Computed values

* W3S2Se4 in P3m1: rVV10 unit cell volume 183.6 Å³, number of atoms in the cell 9
* Rb2AgPbBr5 (rubidium silver lead bromide) in Cmc21: r2SCAN+rVV10 unit cell volume 1199 Å³, number of formula units Z 4
* Cs2AgVS4 (cesium silver vanadium sulfide) in Fddd: optB88-vdW unit cell volume (Z = 8) 1955 Å³
* RuFe3C4 in R3: PET-OMat-S (machine-learned potential) unit cell volume (hexagonal axes) 213.1 Å³, number of formula units Z 3
* intermetallic TiWCu2Rh2 in Imm2: DFT-r2SCAN unit cell volume 166.5 Å³, number of atoms in the cell 12
* BaMoF6 (barium molybdenum fluoride) in R-3m: DFT-PBEsol unit cell volume (hexagonal axes, 24 atoms) 353.6 Å³, volume per atom 14.73 Å³
* HfTiCr2N4 (hafnium titanium chromium nitride) in P2/m: DFT-PBEsol unit cell volume 75.16 Å³, number of formula units Z 1, volume per atom 9.395 Å³
* SrTiH4 (strontium titanium hydride) in R-3m: DFT-PBEsol unit cell volume (hexagonal axes) 186.6 Å³, number of formula units Z 3, volume per atom 10.37 Å³
* SrCaMg4Cu4 in P-1: DFT-PBEsol unit cell volume 215.7 Å³, number of formula units Z 1, volume per atom 21.57 Å³
* Cs2SnClBr5 in I4mm: DFT-PBEsol unit cell volume (18 atoms) 619.8 Å³
* InAl5NP3As2 in Pm: SOGGA11 unit cell volume 240.4 Å³, number of formula units Z 1
* Li3Mn3O8 (lithium manganese oxide) in P4332: DFT-r2SCAN unit cell volume 528.6 Å³, number of atoms in the cell 56
* RbFeReO5 (rubidium iron rhenium oxide) in C2/m: r2SCAN+U unit cell volume (Z = 4) 449.6 Å³
* Sr2Au2Sn in P4/mbm: r2SCAN+rVV10 unit cell volume 270.4 Å³, number of atoms in the cell 10
* NbW2B6 (niobium tungsten boride) in R-3m: PET-MAD-S 1.6 (machine-learned potential) unit cell volume (hexagonal axes) 241.4 Å³, number of atoms in the cell 27
* MgO in F-43m: DFT-PBEsol unit cell volume 95.79 Å³, number of atoms in the cell 8